Within LAK, rutile TiO2 (P42/mnm) is found to have a unit cell volume (Z = 2) of 64.14 Å³ and a volume per atom of 10.69 Å³.